Calculated properties

Y4O4S3 (Amm2) by r2SCAN meta-GGA → high-frequency edge of the phonon DOS 613 cm^-1, ωLO,max at Γ 572 cm^-1, average phonon frequency ⟨ω⟩ 284 cm^-1, Debye temperature from the mean phonon frequency 545 K, max. phononic bandgap width 17 cm^-1, zero-point energy correction 52.8 meV atom⁻¹
rhodium vanadate (#63) by r2SCAN shifted to the HSE06 gap → long-wavelength limit of the optical refractive index n∞ 2.48, electronic contribution to the dielectric constant 6.15, real part of the complex refractive index at 589 nm 2.65, optical birefringence (λ → ∞) 0.173, Δn at 589 nm 0.192, energy at which direct absorption first reaches 1 per micrometre 2.93 eV